Calculated properties

crystal & symmetry & functional & remark & result \\
\hline
GaAlPBi & P$\bar{4}$m2 & PBEsol & - & Voigt–Reuss–Hill shear modulus 29.47 GPa; Young's modulus (Voigt–Reuss–Hill average) 75.61 GPa; C11 101.6 GPa; C12 27.90 GPa; C13 43.39 GPa; C33 89.50 GPa \\
Zr$_3$SrBa$_2$O$_9$ & Pmm2 & rigid-ion Morse (force field) & doubtful & Voigt–Reuss–Hill shear modulus 102.4 GPa; Young's modulus (Voigt–Reuss–Hill average) 258.4 GPa; ν$_H$ 0.262; aggregate compressional wave velocity V$_P$ 7.335 km s⁻¹; polycrystalline transverse sound velocity 4.168 km s⁻¹; Debye temperature from elastic constants 563.9 K \\
CuTiSi$_2$ & P4/nmm & PET-OMat-S (machine-learned potential) & - & Voigt–Reuss–Hill shear modulus 86.61 GPa; Young's modulus (Voigt–Reuss–Hill average) 212.3 GPa; C11 226.7 GPa; C12 115.0 GPa; C13 72.46 GPa; C33 197.8 GPa \\
KCsS & F$\bar{4}$3m & PBEsol & - & Voigt–Reuss–Hill shear modulus 5.71 GPa; Young's modulus (Voigt–Reuss–Hill average) 15.45 GPa; C11 30.37 GPa; C12 11.11 GPa; C44 3.97 GPa \\
Ti3Ru2Ga & P4/mmm & MACE-MPA-0 (machine-learned potential) & - & Voigt–Reuss–Hill shear modulus 50.58 GPa; Young's modulus (Voigt–Reuss–Hill average) 136.9 GPa; C11 258.3 GPa; C12 120.2 GPa; C13 142.1 GPa; C33 149.1 GPa \\
ordered YSb$_{0.5}$As$_{0.5}$ & P4/mmm & r²SCAN & - & Voigt–Reuss–Hill shear modulus 47.14 GPa; Young's modulus (Voigt–Reuss–Hill average) 115.8 GPa; max. Γ phonon freq. (computed cell) 200.3 cm⁻¹; ΔH$_{mix}$ relative to YSb (Fm$\bar{3}$m) and YAs (Fm$\bar{3}$m) 60.55 meV per atom; ν$_H$ 0.228; aggregate compressional wave velocity V$_P$ 4.854 km s⁻¹ \\
GaInCu$_2$Se$_4$ & I$\bar{4}$ & PET-OMAD-S (machine-learned potential) & - & Voigt–Reuss–Hill shear modulus 23.03 GPa; Young's modulus (Voigt–Reuss–Hill average) 61.59 GPa; C11 80.59 GPa; C12 53.46 GPa; C13 54.46 GPa; C33 81.52 GPa \\
Fe$_7$PdPt$_4$ & P$\bar{1}$ & EAM (force field) & - & Voigt–Reuss–Hill shear modulus 45.42 GPa; Young's modulus (Voigt–Reuss–Hill average) 126.2 GPa; ν$_H$ 0.389; aggregate compressional wave velocity V$_P$ 4.200 km s⁻¹; polycrystalline transverse sound velocity 1.788 km s⁻¹; Debye temperature from elastic constants 259.7 K \\
InCaNO & Pca2$_1$ & SevenNet-l3i5 (machine-learned potential) & - & Voigt–Reuss–Hill shear modulus 29.15 GPa; Young's modulus (Voigt–Reuss–Hill average) 78.72 GPa; ν$_H$ 0.350; aggregate compressional wave velocity V$_P$ 5.308 km s⁻¹; polycrystalline transverse sound velocity 2.548 km s⁻¹; Debye temperature from elastic constants 331.1 K \\
SnAgZnBaGe & Imm2 & r²SCAN & doubtful: the cell is unstable against strain in DFT & Voigt–Reuss–Hill shear modulus 25.86 GPa; Young's modulus (Voigt–Reuss–Hill average) 67.20 GPa; ν$_H$ 0.300; aggregate compressional wave velocity V$_P$ 3.635 km s⁻¹; polycrystalline transverse sound velocity 1.944 km s⁻¹; Debye temperature from elastic constants 223.0 K \\